First-principles data

Compound; Symmetry; System; Method; Remark; Computed E_gap [eV]; measured
KCaI₂Br; P2₁/m, No. 11; -; HSE; -; 4.78; -
BaZnGe (barium zinc germanide); -; (112̄0)-oriented slab, about 9 Å thick, with Ca for the outermost Ba; GGA-PBEsol; -; 0.00; -
NbSnPtTe6; R3; +2% biaxial strain in the (0001) plane; HISS; -; 0.00; -
FeVCl6; C2/c; -; HSE; -; 2.44; -
Hf₂Pt₂Se₇Te; P3m1, No. 156; -; LDA (VWN); -; 0.00; -
RuCl₂F; Immm, No. 71; -; HSE; -; 1.30; -
intermetallic Zr₆SnPb; P6̄m2, No. 187; 1 + 1 superlattice; optB88-vdW; -; 0.00; -
(112̄0) intermetallic LaPdAuIn surface; R3m, No. 160; 4.7 Å film; HSE; -; 0.00; -
CaRhO6I; P312; -; DD-RSH-CAM; -; 4.84; -
NdPmF₆ (neodymium promethium fluoride); P321, No. 150; -; HSE; 4f levels left out; 10.01; -
SrCaCuF₆ (strontium calcium copper fluoride); P3̄1c, No. 163; -; HSE; -; 4.46; -
ZrNb₂ReS₈ (zirconium niobium rhenium sulfide); P3m1, No. 156; +1.6% biaxial strain in the (0001) plane; v2-sregTM; -; 0.00; -
Ca2PdAu6; P-3m1; -; HSE; -; 0.00; -
Sr₇Ag₂Al₆F₃₄ (strontium silver aluminum fluoride); C2/m, No. 12; -; HSE; -; 5.32; -
SrAl₂TiO₆ (strontium aluminum titanium oxide); R3̄, No. 148; -; WC; -; 3.31; -
monoclinic NiP2; C2/c; -; r²SCAN; -; 0.49; band gap 0.5 eV (monoclinic, polycrystal, thermal gap, extrapolated to 0 K, resistivity versus temperature)
RbBaCrS₄ (rubidium barium chromium sulfide); P2₁/m, No. 11; -; HSE; -; 1.00; -
intermetallic Nb₂CuSn; P4/mmm, No. 123; -; r²SCAN; -; 0.00; -
UO; Fm-3m; -; HSE06, corrected for spin-orbit coupling; -; 0.00; -
L12 scandium trialuminide; -; -; HSE; -; 0.00; -
intermetallic Hf₂Mn₃Ga; R3̄m, No. 166; +1% biaxial strain in the (0001) plane; mBEEF; -; 0.00; -
intermetallic Zr₂AuZn; I4/mmm, No. 139; -; r²SCAN; -; 0.00; -
YCoAl2; Cmcm; -; r²SCAN; -; 0.00; -
Sc2GeO5; C2/c; -; an optimally tuned hybrid with spin-orbit coupling; -; 7.31; -